{"compound": "orthorhombic Ga3Ir2Ni3", "space_group": "Cmmm, No. 65", "method": "r2SCAN meta-GGA", "unit cell volume (Z = 2) [Å³]": 202.7, "volume per atom [Å³]": 12.67}